Cu3 Mo1 Te4 (P-43m, no. 215) by r2SCAN+rVV10 → saturation magnetisation μ_0M_s 0.058 T, DOS spin polarization at E$_{F}$ 100 %
ordered AlSb$_{0.5}$As$_{0.5}$ (P-4m2, no. 115), hydrogen at an interstitial site, at the chemical potential limit most favorable to the defect by r2SCAN+rVV10 with HSE06 band edges → E$_{form}$ (E$_{F}$ at midgap) 1.77 eV
Ce3 Na3 S8 U1 (R-3m, no. 166) by r2SCAN+rVV10 → ΔH$_{f}$ -2.00 eV/atom
Ba5AgGa2 (I4/mcm) by r2SCAN → E$_{hull}$ 27 meV atom⁻¹, atomization energy per atom 2.63 eV/atom, D$_{calc}$ 4.74 g cm⁻³
Hf2ZrRu (P4/mmm) by r2SCAN → ε$_{2}$^inter(0.5 eV) 52, ε$_{2}$^inter(0.75 eV) 39, ε$_{2}$^inter(1 eV) 33, ε$_{2}$^inter(1.25 eV) 26, ε$_{2}$^inter(1.5 eV) 24, ε$_{2}$^inter(2 eV) 22
Rb4Hg3F10 (I4/mmm) by r2SCAN + spin-orbit coupling → bandgap (r2SCAN, SOC included) 1.39 eV
amorphous Te$_{0.36}$As$_{0.34}$Ge$_{0.3}$ by r2SCAN with HSE06's shift (remark: a learned potential made the glass) → refractive index at a wavelength of 1550 nm 4.390
Ge1 Si5 (P-3m1, no. 164), +1% [0001] uniaxial strain by GFN1-xTB (tight binding) → V/N 22.4 Å^3/atom
amorphous Al$_{0.55}$Y$_{0.4}$Zr$_{0.05}$O$_{1.53}$ by r2SCAN+rVV10 (remark: a learned potential made the glass) → mean Born effective charge (BEC) on aluminum atoms 2.75 e, mean Born effective charge (BEC) on oxygen atoms -2.10 e, mean Born effective charge (BEC) on yttrium atoms 3.65 e, mean Born effective charge (BEC) on zirconium atoms 4.67 e
MnCoRuSb (F-43m) by r2SCAN → saturation magnetisation μ_0M_s 1.02 T, DOS spin polarization at E$_{F}$ 87 %
K2OsCOBr5 (Pnma), (001) surface, ending in O over Br, C, Br, Br and 2 K by r2SCAN+rVV10 → occupied surface-state energy relative to the VBM 0.15 eV, mean of the two principal surface stresses (tension positive) 0.0 N/m
Mg1 Se2 (C2/m, no. 12) by r2SCAN+rVV10 → average net Bader charge per Mg atom 1.67 e, average net Bader charge per Se atom -0.83 e